Simulation summary

Calculations on a W interstitial in ceria (cerium(IV) oxide) (space group Fm-3m, #225) with DD-RSH-CAM yield a PL band width W(300 K) for hole capture by the +3 state of 0.52 eV.
Calculations on monoclinic ScTi5C6 (space group C2/m, #12) with DFT-r2SCAN yield a R(450 nm) of 41 %, a R(550 nm) of 43 %, a R(633 nm) of 48 % and a R(650 nm) of 49 %.
Calculations on Mg2Zn3Se4Te (space group Imm2) (at 4 GPa) with TPSSh yield a calculated bandgap energy of 2.32 eV.
With r2SCAN+U, we obtain for monoclinic CuCr3O8 (space group C2/m, #12) a vibrational Helmholtz energy A_vib at 50 K of 75 meV/atom, a vibrational Helmholtz energy A_vib at 100 K of 74 meV/atom, a vibrational Helmholtz energy A_vib at 200 K of 65 meV/atom, a vibrational Helmholtz energy A_vib at 298 K of 50 meV/atom, a vibrational Helmholtz energy A_vib at 600 K of -31 meV/atom and a vibrational Helmholtz energy A_vib at 1000 K of -193 meV/atom.